Computed values

Calculations on amorphous Ge50As17Se24Te9 with r²SCAN+rVV10 (remark: a learned potential made the glass; this method failed its lab check; its conductivities tend to be low) yield a kAF (T = 600 K) of 0.207 W m⁻¹ K⁻¹.
With r²SCAN+U, we obtain for γs-Li₂FeSiO₄ (at a temperature of 300 K) a κ_lat of 8.9 W m⁻¹ K⁻¹, a lattice thermal conductivity without isotope scattering of 8.9 W m⁻¹ K⁻¹, a lattice thermal conductivity at a grain size of 100 nm of 5.0 W m⁻¹ K⁻¹, a thermal diffusivity of the lattice of 3.3 mm²/s, an isochoric heat capacity per unit volume of 2.72 MJ/(m³ K) and a heat-capacity-weighted phonon–phonon linewidth in per cent of frequency of 1.5.
With r2SCAN, we obtain for RbPtAs (space group Cmcm) a magnetic moment per atom of 0.00 Bohr magnetons per atom.
Calculations on the (110) surface of Rb2Ag(SCN)3 (space group P21/c) (ending in Rb over N and N, from the bulk band edges) with r2SCAN yield a valence band maximum below the vacuum level of 5.12 eV.
With HSE06, we obtain for Rb₂CeZn₃F₁₂ (space group R3̄m) a theoretical direct gap Eg^dir of 2.44 eV, a theoretical Eg^SOC of 2.31 eV and a theoretical minimum vertical band gap in the presence of SOC of 2.31 eV.
With HSE06, we obtain for Bi on Ge's site in amorphous GeO2 (mean over sites) (remark: this method failed its lab check; a learned potential made the glass; often metastable) a transition level ε(1-/2-) measured from the VBM of 6.24 eV and a transition level ε(1-/2-) measured down from the CBM of -0.98 eV.
With r²SCAN+rVV10, we obtain for Te₈₀Ge₁₃Ga₇ glass (remark: a learned potential made the glass; this method failed its lab check; its conductivities tend to be low) a kAF (T = 100 K) of 0.118 W m⁻¹ K⁻¹, a kAF (T = 150 K) of 0.122 W m⁻¹ K⁻¹, a kAF (T = 200 K) of 0.123 W m⁻¹ K⁻¹, a kAF (T = 250 K) of 0.124 W m⁻¹ K⁻¹, a kAF (T = 400 K) of 0.125 W m⁻¹ K⁻¹ and a kAF (T = 500 K) of 0.125 W m⁻¹ K⁻¹.
With r²SCAN+rVV10, we obtain for Sr₃Pa₂PuP₆ (space group C2/m) an enthalpy of formation of -1.44 eV per atom.
With r2SCAN, we obtain for IrPt₂Ag (space group R3̄m) a colour parameter L* of 87, a CIELAB a* of -1, a b* value of 3 and a CIELAB chroma C* of 3.
With r²SCAN+rVV10, we obtain for KYS₂ (space group R3̄m) (at a temperature of 300 K) a median mean free path (MFP) of heat-conducting phonons of 23 nm, a median velocity of the phonons responsible for heat conduction of 2.6 km s⁻¹ and a median τph (heat carriers) of 8.2 ps.
With HSE06, we obtain for CeTh₂O₆ (space group P3̄m1) a theoretical Eg of 3.54 eV.
Calculations on CaLaNi (space group Cmcm) with r2SCAN yield an unscreened plasma frequency ωp from the r²SCAN functional of 3.35 eV, a r2SCAN resistivity of a square wire of width 8 nm at 300 K of 55.1 uOhm cm, a r2SCAN electron-phonon resistivity at 77 K in the Ziman approximation of 14.08 uOhm cm, a Drude relaxation time at 300 K (r2SCAN) of 6.9 fs, a temperature coefficient of the phonon-limited resistivity at 300 K in r2SCAN of 0.340 % per K and a resistivity anisotropy ρ_max/ρ_min of 1.95.
Calculations on ZrO₂ (space group Pnma) (at a temperature of 300 K) with r2SCAN yield a percentage ratio of third-order to harmonic forces under classical thermal sampling of 12, a percent 4-phonon contribution to τ⁻¹ of heat-carrying phonons of 4 and a tunnelling contribution as a percentage of thermal conductivity of 3.
With r2SCAN, we obtain for ScZrB₂N (space group R3m) a cell volume per atom of 10.8 Å³ per atom.
Calculations on Ce on Mg's site in MgMoO4·H2O (space group P-1) (in the growth that favours it most) with r²SCAN with HSE06 band edges (remark: further charges may be stable) yield a defect formation energy at mid-gap of 1.02 eV.
With r2SCAN, we obtain for Mo₂RuAl (space group Immm) an unscreened plasma frequency of 5.67 eV, a Fermi velocity vF (rms) of 6.32 ×10⁵ m/s, a resistivity–mean free path product (ρλ) of 10.3 ×10⁻¹⁶ Ω m², a minimum plasma frequency of 4.02 eV, a highest plasma frequency ωp in any direction of 6.44 eV and a ρλ along the most favorable axis of 8.33 ×10⁻¹⁶ Ω m².
Calculations on BaPtSn₂ (space group Cmcm) with r2SCAN yield an EFG Vzz (Ba) of 9.24 ×10²¹ V/m², an EFG asymmetry parameter η at the Ba site of 0.98, an absolute value of the nuclear quadrupole coupling constant of barium of 52.7 MHz, a maximum barium nuclear quadrupole resonance (NQR) frequency of 30.3 MHz, an EFG Vzz (Sn) of 7.72 ×10²¹ V/m² and an EFG asymmetry parameter η at the Sn site of 0.29.
With HSE06, we obtain for Ag₃Au₃Ge₁₀P₁₂ (space group C2) a theoretical Eg of 0.82 eV.
Calculations on Na₅Nd₄Ge₄O₁₆F (space group I4̄) with r2SCAN (remark: 4f levels left out) yield an energy above the convex hull of 4 meV per atom and a ρ of 5.06 g/cm3.
Calculations on BaNi2F6 (space group Pnma) (temperature: 300, grain: 50) with HSE06 yield a relative contribution of four-phonon processes to the scattering of heat-carrying modes at 300 K, from the Boltzmann transport equation with HSE06 of 6.1 %, a phonon mean free path at which the normalized cumulative κL reaches 0.5 (BTE with HSE06, T = 300 K) of 29.1 nm and a bulk-normalised phonon thermal conductivity κph/κph,bulk at grain size d = 50 nm and T = 300 K (HSE06) of 67.8 %.
Calculations on Ba2NiPtO6 (space group P-3m1) with r²SCAN+U (remark: elastically unstable) yield an elastic stiffness constant C11 of 151 GPa, an elastic stiffness constant C12 of 55.9 GPa, an elastic stiffness constant C13 of 32.5 GPa, an elastic stiffness constant C33 of 244 GPa, an elastic stiffness constant C44 of -1.2 GPa and an elastic stiffness constant C14 of 2.3 GPa.
With PBEsol, we obtain for InSeO₃F (space group P1̄) (cell parameters taken from ScSeO₃F) a theoretical Eg of 3.05 eV.
Calculations on ScZn5 (space group C2/m) with r2SCAN yield an unscreened plasma frequency of 5.92 eV, a Fermi velocity vF (rms) of 8.10 ×10⁵ m/s, a resistivity–mean free path product (ρλ) of 11.9 ×10⁻¹⁶ Ω m², a minimum plasma frequency of 5.28 eV, a highest plasma frequency ωp in any direction of 6.83 eV and a ρλ along the most favorable axis of 9.81 ×10⁻¹⁶ Ω m².
With r2SCAN, we obtain for ZnIn₂SnAs₄ (space group I4̄2m) a theoretical direct gap Eg^dir of 0.17 eV.